DFT results

Q: What does HSE06 give for a BiLa3O3(10-2) slab (space group C2/m) (top layer 2 O, then O, from the bulk band edges)?
A: The surface electron affinity is 1.99 eV.

Q: What does r2SCAN give for CuLuMgP2 (space group P3m1) (remark: doubtful: the gap is so narrow that the bands may be inverted)?
A: The hole mass (harmonic mean over directions) is 0.242 m_e.

Q: What does r2SCAN+rVV10 give for C10H14B2Cl4N2O4Pt (space group P-1)?
A: The energy above hull is 191 meV/atom, the cohesive energy is 4.76 eV/atom, the density is 2.37 g/cm³ and the formation energy with spin-orbit coupling is -0.572 eV/atom.

Q: What does r2SCAN give for CuLa2LiO2Te2 (space group P-4m2)?
A: The nearest neighbours (La–O) is 2.41 Å, the nearest neighbours (Cu–Te) is 2.67 Å and the nearest neighbours (Li–Te) is 2.67 Å.

Q: What does r2SCAN and PBEsol+U give for Ru2Lu5O12 (space group C2/m)?
A: The static permittivity is 18.3.

Q: What does r2SCAN give for ZnTaHf2 (space group P4/mmm)?
A: The mean Bader charge (Hf) is 0.98 e, the mean Bader charge (Ta) is -0.86 e and the mean Bader charge (Zn) is -1.11 e.

Task: estimate the r2SCAN with HSE06 band edges result for a substitutional O impurity at the C site (O_C) in 4H-SiC (Wyckoff site 2b, x = 1/3, y = 2/3, z = 0.44) (remark: further charges may be stable).
Answer: emission width at 300 K (hole capture at charge +1) 0.47 eV

Q: What does r2SCAN give for CsSn2(AsO4)3 (space group R-3c)?
A: The electron mass (in the ab plane) is 0.36 m_e and the electron mass (along c) is 0.34 m_e.